Calculated properties

At the DFT-PBEsol level, Cd$_5$STe$_4$ (I-4) shows a volume of the conventional unit cell of 640.0 Å³, a number of formula units Z of 2 and a volume per atom of 32.00 Å³.
At the DFT-r2SCAN level, Co$_3$VY (P3m1) shows a cell volume of 353.8 Å³, a number of formula units Z of 5 and a volume per atom of 14.15 Å³.
At the DFT-r2SCAN level, Ga$_2$YLa (P4/mmm) shows a unit-cell volume (4 atoms) of 98.74 Å³.
At the r²SCAN+U level, NaVS$_2$O$_8$ (C2/m) shows a unit cell volume (24 atoms) of 295.9 Å³.
At the BEEF-vdW level, PtNb$_2$W (Amm2) shows a unit cell volume (Z = 4) of 272.0 Å³.
At the DFT-r2SCAN level, Zr2Co (I4/mcm) shows a cell volume V of 220.4 Å³, a number of atoms in the cell of 12 and a volume per atom of 18.37 Å³.
According to r²SCAN+rVV10, C$_{15}$H$_8$FNO$_2$ (P-1) has a volume of the unit cell (54 atoms) of 521.1 Å³.
According to DFT-r2SCAN, Sn7Nb4O24 (P2/m) has a volume of the unit cell of 431.6 Å³, a number of atoms in the cell of 35 and a volume per atom of 12.33 Å³.
At the DFT-HSE06 level, Na3LiDy4Pd24O32 (Imm2) shows a unit cell volume of 1501 Å³, a number of formula units Z of 2 and a volume per atom of 11.73 Å³.
According to HSE06+D3, bismuth(III) selenide (P-3m1) has a unit-cell volume (Z = 1) of 139.7 Å³.
At the r²SCAN+D4 level, ZnMg$_3$S$_4$ (R-3m) shows a unit cell volume (hexagonal axes) of 409.5 Å³ and a number of atoms in the cell of 24.
According to DFT-PBEsol, LaCoO3 (R-3c) has a cell volume (hexagonal axes) of 323.8 Å³ and a number of formula units Z of 6.
At the DFT-PBE level, ScAl$_{2}$BiO$_{6}$ (R3) shows a conventional cell volume (hexagonal axes) of 322.5 Å³ and a number of atoms in the cell of 30.
At the DFT-PBEsol level, CoCuSi4 (R-3m) shows a conventional cell volume (hexagonal axes) of 240.1 Å³, a number of atoms in the cell of 18 and a volume per atom of 13.34 Å³.
At the DFT-HSE06 level, Cu$_3$AsSe$_4$ (P-43m) shows a conventional cell volume of 172.3 Å³ and a number of formula units Z of 1.
At the DFT-PBEsol level, TaFeIr2 (I-4m2) (remark: not the ground state) shows a unit cell volume (Z = 2) of 111.0 Å³.